Calculated properties

Task: estimate the DFT-r2SCAN result for ThTi2O6 (thorium titanate) (C2/m).
Answer: electron polaron level below the CBM 1.06 eV, energy gain on self-trapping of an excess electron 0.36 eV and self-trapping energy EST of an electron polaron on a metal or metalloid atom 0.36 eV

Task: estimate the DFT-r2SCAN result for TaBO4 (tantalum borate) (I41/amd).
Answer: electron polaron level below the CBM 0.85 eV and energy gain on self-trapping of an excess electron 0.31 eV